First-principles data

| Compound | Space group | Theory | Remark | Formation energy per atom [eV/atom] | lab value |
|---|---|---|---|---|---|
| CaIrSi | Pnma, orthorhombic | r2SCAN | - | -0.85 | - |
| WRh₇ | Fm3̄m, cubic | PET-MAD-S 1.6 (machine-learned potential) | - | -0.09 | - |
| Hf₃NbN₄ | Pmm2, orthorhombic | HSE06 | doubtful: it includes the strain energy of another functional's geometry | -1.31 | - |
| L12 trititanium aluminide | - | r2SCAN | - | -0.27 | Ti3Al (ε): formation enthalpy -110 kJ/mol |
| P₂SSe₂ | R3̄m, rhombohedral | N12 | doubtful: it includes the strain energy of another functional's geometry | 0.15 | - |
| KCeTeBr₂ | Cmcm, orthorhombic | r2SCAN+rVV10 | - | -1.91 | - |
| CdHg3ZnS5 | R3m | PBEsol | - | -0.39 | - |
| MgAl₂Se₄ | I4̄, tetragonal | SOGGA | - | -0.88 | - |
| Rb₃MgNi₂F₉ | P3̄m1, trigonal | r2SCAN+U | - | -2.95 | - |
| SrZrTeO₆ | P312, trigonal | PBEsol | - | -2.43 | - |
| LaAu₂ZnSn | P4/nmm, tetragonal | r2SCAN | - | -0.67 | - |
| Ca₃Hf₂Se₇ | I4/mmm, tetragonal | PET-OMat-S (machine-learned potential) | - | -1.39 | - |
| YCuSi₂ | Cmcm, orthorhombic | r2SCAN | - | -0.61 | - |
| Cr2Pt9Au | P4/mmm | r2SCAN | - | -0.21 | - |
| Tl₂AlCr₂S₆ | C2/m, monoclinic | r2SCAN | - | -0.89 | - |
| Ni₆SnSe₂ | I4mm, tetragonal | r2SCAN | - | -0.20 | - |
| Y(TeO₃)F | P2₁/m, monoclinic | r2SCAN | - | -2.66 | - |
| RbMgP | P4/nmm, tetragonal | r2SCAN | - | -0.78 | - |
| BaLa₂O₂ | I4/mmm, tetragonal | SCAN | doubtful: it includes the strain energy of another functional's geometry | -2.50 | - |
| Lu₄Hf₂C₅ | C2/m, monoclinic | r2SCAN | - | -0.67 | - |
| SrBi₅O₉ | P1, triclinic | r2SCAN+rVV10 | - | -1.48 | - |
| MgHfIrZn | F4̄3m, cubic | r2SCAN | - | -0.54 | - |
| Ag₂CuSbSe₄ | I4̄2m, tetragonal | PET-OMat-S (machine-learned potential) | - | -0.12 | - |
| Sc₂Hf₃Fe | P6₃/mmc, hexagonal | SOGGA | - | 0.07 | - |